Simulation summary

With r2SCAN+rVV10, we obtain for Al4 Fe2 Ni1 Pd1 (R-3m) a magnetic moment per atom of 0.00 Bohr magnetons per atom. With r2SCAN meta-GGA, we obtain for Co2 In1 Ta1 (Fm-3m) a magnetic moment per atom of 0.50 Bohr magnetons per atom. With r2SCAN meta-GGA, we obtain for K1 Pb1 Pd2 (P6$_{3}$/mmc) a magnetic moment per atom of 0.00 Bohr magnetons per atom. Calculations on MgTa2O5 (C2) with r2SCAN meta-GGA yield a magnetic moment per atom of 0.00 Bohr magnetons per atom. With r2SCAN+rVV10, we obtain for Cl2 F2 Tc1 (Immm) a magnetic moment per atom of 0.00 Bohr magnetons per atom. With WC, we obtain for Cl6 Fe1 K1 La1 (P312) (lattice fixed to that of KYFeCl$_{6}$) a magnetic moment per atom of 0.44 Bohr magnetons per atom. Calculations on double perovskite Sr$_{2}$NiReO$_{6}$ with r2SCAN meta-GGA yield a magnetic moment per atom of 0.30 Bohr magnetons per atom. With BEEF-vdW, we obtain for PbBi3Fe3TiO12 (R3) a magnetic moment per atom of 0.75 Bohr magnetons per atom. Calculations on Ba1 Cu1 Gd1 Se1 Te2 (Cmcm) with r2SCAN+rVV10 yield a magnetic moment per atom of 0.00 Bohr magnetons per atom. Calculations on O6 Rh1 Sb1 Te1 (P1) with r2SCAN+rVV10 yield a magnetic moment per atom of 0.00 Bohr magnetons per atom. With mBEEF, we obtain for Fe1 Ge3 Ir4 La2 (P-4m2) (remark: not the ground state) a magnetic moment per atom of 0.26 Bohr magnetons per atom. With r2SCAN meta-GGA, we obtain for Mg2MnN2 (C2/m) a magnetic moment per atom of 0.00 Bohr magnetons per atom.